Computed values

Task: estimate the PBEsol+DMFT result for Co2Zn2SnSi (Amm2).
Answer: γ 11.448 mJ/(mol K²)

Q: What does r2SCAN give for MgTiIr₂ (#225)?
A: The constant-volume heat capacity (Cv, 50 K) is 20.0 J/(mol K), the constant-volume heat capacity (Cv, 100 K) is 51.2 J/(mol K), the constant-volume heat capacity (Cv, 200 K) is 80.4 J/(mol K), the constant-volume heat capacity (Cv, 298 K) is 90.0 J/(mol K), the constant-volume heat capacity (Cv, 600 K) is 97.2 J/(mol K) and the constant-volume heat capacity (Cv, 1000 K) is 98.8 J/(mol K).

Task: estimate the r²SCAN+rVV10 result for a-Si₀.₆₄Sr₀.₂₉Al₀.₀₇O₁.₆₇₅ (remark: a learned potential made the glass).
Answer: vibrational entropy at 300 K 2.09 k_B per atom and phonon zero-point energy 90.8 meV per atom

Task: estimate the r2SCAN result for MnFe₅ (#65).
Answer: energy above the convex hull 84 meV per atom, cohesive energy 4.34 eV atom⁻¹, electronic density of states at the Fermi level N(EF) 0.76 per eV per atom, band value of the electronic specific heat coefficient 10.80 mJ/(mol K²) and theoretical density 7.53 g cm⁻³

Q: What does r²SCAN, harmonic give for ScMoSi (#62)?
A: The upper bound over lower bound of the lowest forbidden phonon frequency range (DFT-r2SCAN, 1 if there is none) is 1.17, the vibrational zero-point energy at the r²SCAN level is 45.9 meV per atom and the r2SCAN vibrational entropy at 298 K is 71.4 J/(mol K).

Task: estimate the r²SCAN, harmonic, at constant volume result for Ta4GaC2 (Cmcm).
Answer: molar heat capacity at constant volume at 298 K (harmonic, r²SCAN) 143.5 J/(mol K)

Q: What does r2SCAN give for Nb₂Ga₃ (#43)?
A: The energy above the convex hull is 40 meV per atom, the cohesive energy is 4.63 eV atom⁻¹, the electronic density of states at the Fermi level N(EF) is 0.46 per eV per atom, the band value of the electronic specific heat coefficient is 5.35 mJ/(mol K²) and the theoretical density is 8.22 g cm⁻³.

Q: What does r²SCAN+rVV10 give for GaBr₂ (#52)?
A: The phonon entropy at 50 K is 1.44 k_B per atom, the phonon entropy at 100 K is 2.89 k_B per atom, the phonon entropy at 200 K is 4.70 k_B per atom, the phonon entropy at 298 K is 5.85 k_B per atom, the phonon entropy at 600 K is 7.90 k_B per atom and the phonon entropy at 1000 K is 9.43 k_B per atom.

Q: What does r2SCAN give for CaAlGe₂ (#164)?
A: The energy above the convex hull is 14 meV per atom, the cohesive energy is 3.86 eV atom⁻¹, the electronic density of states at the Fermi level N(EF) is 0.07 per eV per atom, the band value of the electronic specific heat coefficient is 0.68 mJ/(mol K²) and the theoretical density is 4.00 g cm⁻³.

Q: What does r2SCAN give for Sc₂SnC (#166)?
A: The energy above the convex hull is 10 meV per atom, the cohesive energy is 5.51 eV atom⁻¹, the electronic density of states at the Fermi level N(EF) is 0.37 per eV per atom, the band value of the electronic specific heat coefficient is 3.52 mJ/(mol K²), the theoretical density is 5.01 g cm⁻³ and the E_form (SOC) is -0.776 eV atom⁻¹.

Task: estimate the r2SCAN result for Hf₄VSn (#15).
Answer: energy above the convex hull 115 meV per atom, cohesive energy 5.65 eV atom⁻¹, electronic density of states at the Fermi level N(EF) 0.99 per eV per atom, band value of the electronic specific heat coefficient 14.04 mJ/(mol K²), theoretical density 11.48 g cm⁻³ and E_form (SOC) -0.093 eV atom⁻¹

Q: What does r2SCAN give for MgCo₄In₆ (#121)?
A: The energy above the convex hull is 65 meV per atom, the cohesive energy is 3.16 eV atom⁻¹, the electronic density of states at the Fermi level N(EF) is 0.24 per eV per atom, the band value of the electronic specific heat coefficient is 6.2 mJ/(mol K²) and the theoretical density is 7.36 g cm⁻³.

Task: estimate the PBEsol+DMFT result for LiRuPb₂O₆ (#87).
Answer: γ 13.95 mJ/(mol K²)

Q: What does r²SCAN, harmonic, at constant volume give for B₄C (#8)?
A: The molar heat capacity at constant volume at 298 K (harmonic, r²SCAN) is 51.0 J/(mol K).
As measured, B4C (R-3m) has a heat capacity of 52.5 J/(mol K) (ceramic, hot-pressed).

Task: estimate the r²SCAN+DMFT at 600 K with a fixed double counting result for NiS2 (Pnnm) (double counting: fixed, bands: r2scan, kelvin: 600).
Answer: magnetic-ion share of the DMFT DOS at the gap edge where that share is smaller (0 if gapless or if a wide band sets the gap) 0.00 % and electronic heat capacity coefficient by DMFT 11.1 mJ/(mol K²)

Task: estimate the r²SCAN+rVV10 result for BaAuI₆ (#2).
Answer: energy above the convex hull 66 meV per atom, cohesive energy 2.59 eV atom⁻¹, electronic density of states at the Fermi level N(EF) 0.14 per eV per atom, band value of the electronic specific heat coefficient 2.64 mJ/(mol K²), theoretical density 5.63 g cm⁻³ and E_form (SOC) -0.738 eV atom⁻¹

Q: What does r2SCAN give for Y₂CuGa₂Ge (#187)?
A: The energy above the convex hull is 24 meV per atom, the cohesive energy is 4.36 eV atom⁻¹, the electronic density of states at the Fermi level N(EF) is 0.49 per eV per atom, the band value of the electronic specific heat coefficient is 6.90 mJ/(mol K²) and the theoretical density is 6.23 g cm⁻³.

Q: What does r2SCAN give for ScZnGa (#187)?
A: The energy above the convex hull is 44 meV per atom, the cohesive energy is 3.35 eV atom⁻¹, the electronic density of states at the Fermi level N(EF) is 0.56 per eV per atom, the band value of the electronic specific heat coefficient is 3.93 mJ/(mol K²) and the theoretical density is 5.77 g cm⁻³.

Task: estimate the PBEsol+DMFT result for Ta₃Nb₂ (#139).
Answer: γ 16.750 mJ/(mol K²)

Task: estimate the r2SCAN result for Ti₂V₄Au₃C₃ (#15).
Answer: energy above the convex hull 48 meV per atom, cohesive energy 5.65 eV atom⁻¹, electronic density of states at the Fermi level N(EF) 0.61 per eV per atom, band value of the electronic specific heat coefficient 17.2 mJ/(mol K²), theoretical density 9.99 g cm⁻³ and E_form (SOC) -0.566 eV atom⁻¹

Q: What does r2SCAN give for La₅Cu₄AuAl₁₅ (#107)?
A: The energy above the convex hull is 2 meV per atom, the cohesive energy is 4.25 eV atom⁻¹, the electronic density of states at the Fermi level N(EF) is 0.26 per eV per atom, the band value of the electronic specific heat coefficient is 15.5 mJ/(mol K²), the theoretical density is 5.19 g cm⁻³ and the E_form (SOC) is -0.558 eV atom⁻¹.

Q: What does r2SCAN give for Ta₂VFe₃ (#194)?
A: The energy above the convex hull is 0.0 meV per atom, the cohesive energy is 5.90 eV atom⁻¹, the electronic density of states at the Fermi level N(EF) is 0.57 per eV per atom, the band value of the electronic specific heat coefficient is 8.10 mJ/(mol K²), the theoretical density is 11.7 g cm⁻³ and the E_form (SOC) is -0.142 eV atom⁻¹.

Task: estimate the r²SCAN+rVV10, harmonic, at constant volume result for KYGeS3 (Pnma).
Answer: molar heat capacity at constant volume at 298 K (harmonic, r²SCAN) 139.8 J/(mol K)

Q: What does r2SCAN give for Sc8IrPd2 (C2/m)?
A: The energy above the convex hull is 18 meV per atom, the cohesive energy is 4.92 eV atom⁻¹, the electronic density of states at the Fermi level N(EF) is 0.80 per eV per atom, the band value of the electronic specific heat coefficient is 20.8 mJ/(mol K²), the theoretical density is 5.57 g cm⁻³ and the E_form (SOC) is -0.597 eV atom⁻¹.